1. Ce3Al (space group P21/m): r2SCAN meta-GGA states at the Fermi level per eV per atom of its element (Ce 5d) 0.68, states at the Fermi level per eV per atom of its element (Ce 4f) 1.48, states at the Fermi level per eV per atom of its element (Al 3p) 0.24
2. Sr2NiCuSb2 (space group P-6m2): r2SCAN meta-GGA electron phonon coupling lambda 0.20, three lowest branches share of lambda 21 %, superconducting temperature 0.00 K, superconducting temperature anisotropic 0.00 K, Sommerfeld coefficient with phonon enhancement 7.4 mJ/(K² mol of formula units), states of both spins at Fermi level 0.43 per eV per atom
3. rubidium sodium technetium fluoride (RbNaTcF₆) (space group P3̄1c): r2SCAN meta-GGA field gradient Vzz (Rb) -2.93 ×10²¹ V/m², field gradient's asymmetry (Rb) 0.00, quadrupole coupling size (Rb) 9.46 MHz, highest NQR line (Rb) 4.73 MHz, field gradient Vzz (Na) 0.63 ×10²¹ V/m², field gradient's asymmetry (Na) 0.00
4. SrCaSe2 (space group P4/nmm), La on Ca's site, in the growth that favours it most: r2SCAN+rVV10 with HSE06 band edges (remark: further charges may be stable) formation energy with Fermi level in mid gap -0.84 eV
5. intermetallic LaMg₃Sn₂ (space group C2/m): r2SCAN meta-GGA bulk modulus 50 GPa
6. copper indium gallium sulfide (Cu₂InGaS₄) (space group I4̄), [001]–[110] shear strain: +1.8%: HSE06 hybrid DFT lowest optical phonon at the zone centre (negative if imaginary) 74.47 cm⁻¹
7. zirconium cobalt carbide (Zr₃CoC) (space group Cmcm): r2SCAN meta-GGA volume 16.7 Å³/atom
8. intermetallic Ac₃Pb₄ (space group Cmcm): r2SCAN+rVV10 formation energy -0.72 eV/atom